r2SCAN meta-GGA predicts that LaMgGe2 (I41/amd) has an EFG tensor eigenvalue Vzz for La of 0.17 ×10²¹ V/m², an asymmetry parameter of the electric field gradient at La of 0.39, an absolute value of eQV_zz/h at the lanthanum nucleus of 0.824 MHz, a highest-frequency La NQR line of 0.174 MHz, an EFG tensor eigenvalue Vzz for Mg of 0.24 ×10²¹ V/m² and an asymmetry parameter of the electric field gradient at Mg of 0.76. r2SCAN+rVV10 predicts that Ba2Cd2As2O (P63/mmc) has an EFG tensor eigenvalue Vzz for O of 9.37 ×10²¹ V/m², an asymmetry parameter of the electric field gradient at O of 0.00, an absolute value of eQV_zz/h at the oxygen nucleus of 5.80 MHz and a highest-frequency O NQR line of 1.74 MHz. r2SCAN meta-GGA predicts that CaGa5 (I4/mmm) has an EFG tensor eigenvalue Vzz for Ca of 0.15 ×10²¹ V/m², an asymmetry parameter of the electric field gradient at Ca of 0.00, an absolute value of eQV_zz/h at the calcium nucleus of 0.149 MHz and a highest-frequency Ca NQR line of 0.032 MHz. r2SCAN+rVV10 predicts that Y3Ag3Bi4 (I-43d) has an EFG tensor eigenvalue Vzz for Y of 1.57 ×10²¹ V/m², an asymmetry parameter of the electric field gradient at Y of 0.00, an EFG tensor eigenvalue Vzz for Ag of -0.85 ×10²¹ V/m², an asymmetry parameter of the electric field gradient at Ag of 0.00, an EFG tensor eigenvalue Vzz for Bi of -32.3 ×10²¹ V/m² and an asymmetry parameter of the electric field gradient at Bi of 0.00.